1. B4Sb3P in P-43m: r2SCAN meta-GGA unit cell volume (Z = 1) 130.6 Å³
2. indium gallium aluminum telluride (InGaAl4Te6) in Cm: HSE06+D3(BJ) unit cell volume 718.1 Å³, number of formula units Z 2, volume per atom 29.92 Å³
3. rubidium yttrium magnesium fluoride (Rb2YMg3F12) in R-3m: r2SCAN meta-GGA unit cell volume (hexagonal axes, 54 atoms) 872.1 Å³
4. L12 YAl3: DFT-LDA unit cell volume (4 atoms) 73.16 Å³
5. lithium gold phosphide (LiAuP2) in C2/m: r2SCAN-L unit cell volume (Z = 2) 152.3 Å³
6. hafnium titanium nitride (HfTi2N3) in I4/mmm: DFT (PBE) unit cell volume 125.2 Å³, number of formula units Z 2, volume per atom 10.44 Å³
7. HfZr3N4 in Pm-3m: r2SCAN+D3(BJ) unit cell volume 94.54 Å³, number of atoms in the cell 8, volume per atom 11.82 Å³
8. strontium zirconium oxide (Sr3Zr2O7) in I4/mmm: SevenNet-l3i5 (machine-learned potential) unit cell volume (Z = 2) 371.2 Å³
9. Y2TaS5 in P-1: r2SCAN+rVV10 unit cell volume (Z = 4) 694.7 Å³
10. InAlSeTe in P3m1: rev-vdW-DF2 unit cell volume 243.8 Å³, number of atoms in the cell 8, volume per atom 30.47 Å³
11. CePdSn intermetallic in F-43m: r2SCAN meta-GGA unit cell volume (Z = 4) 299.3 Å³
12. CsRbTl2Hg2S4 in P2: r2SCAN meta-GGA unit cell volume 351.5 Å³, number of formula units Z 1